First-principles data

Q: What does PET-MAD-S 1.6 (machine-learned potential) give for Al2 Ir2 Mg1 (space group No. 59)?
A: The atomic volume is 16 Å3/atom.